Simulation summary

- VRuB2 (space group No. 26): r2SCAN meta-GGA conventional cell volume 74.72 Å³, number of formula units Z 2
- IrTe3 (space group No. 162): rev-vdW-DF2 cell volume V 220.8 Å³, number of formula units Z 2
- Fe3CoPt12 (space group P4/mmm): r2SCAN meta-GGA cell volume V 233.6 Å³, number of formula units Z 1
- Ga4As3P (space group No. 215): r2SCAN meta-GGA cell volume 176.6 Å³, number of formula units Z 1, volume per atom 22.08 Å³
- Al2GaB2P5 (space group Cm): SevenNet-0 (machine-learned potential) conventional cell volume (Z = 2) 335.0 Å³
- ScNaSe2 (space group No. 160): DFT (PBEsol) volume of the conventional unit cell (hexagonal axes, Z = 3) 299.7 Å³
- quadruple perovskite CeCu3Mn4O12: r2SCAN meta-GGA conventional cell volume (40 atoms) 387.2 Å³
- triiron tetrasulfide (space group No. 12): r2SCAN meta-GGA conventional cell volume (Z = 2) 196.5 Å³
- Mg4Hg11VS16 (space group No. 42): r2SCAN+rVV10 conventional cell volume 3135 Å³, number of formula units Z 4
- V2MnPd8 (space group C2/m): r2SCAN meta-GGA unit cell volume (Z = 2) 323.4 Å³, volume per atom 14.70 Å³
- ScInZr2O4 (space group No. 65): DFT (PBEsol) volume of the unit cell 205.6 Å³, number of atoms in the cell 16, volume per atom 12.85 Å³
- UNi4Sn (space group F-43m): PET-OMat-S (machine-learned potential) unit-cell volume 346.6 Å³, number of formula units Z 4
- Ta4C3 (space group No. 160): DFT (PBE) volume of the unit cell (hexagonal axes) 258.5 Å³, number of formula units Z 3
- Rb2UBr6 (space group Fm-3m): HSE06 hybrid DFT cell volume V 1392 Å³, number of atoms in the cell 36
- Sc5TiIr6 (space group No. 71): r2SCAN meta-GGA unit-cell volume 391.9 Å³, number of atoms in the cell 24
- B19 WIr (space group No. 51): DFT (PBE) cell volume V 60.60 Å³, number of atoms in the cell 4
- Ti4VCo (space group P4/mmm): r2SCAN meta-GGA unit-cell volume (6 atoms) 89.47 Å³
- Ga4SbP3 (space group P-43m): DFT (PBE) volume of the conventional unit cell (8 atoms) 183.5 Å³
- lithium metaborate (space group No. 166): PBE0 unit cell volume (hexagonal axes) 72.24 Å³, number of formula units Z 3
- BC (space group No. 186): DFT (PBE) unit-cell volume 27.08 Å³, number of formula units Z 2
- Cs3La2YSe6 (space group No. 12): r2SCAN+rVV10 conventional cell volume 827.3 Å³, number of formula units Z 2
- AlB2-type magnesium diboride: RPBE cell volume 29.52 Å³, number of atoms in the cell 3
- ScCuGa3 (space group No. 107): r2SCAN meta-GGA volume of the unit cell (Z = 2) 165.3 Å³, volume per atom 16.53 Å³
- NiCu (space group No. 129): PET-OMat-S (machine-learned potential) unit-cell volume (4 atoms) 44.87 Å³, volume per atom 11.22 Å³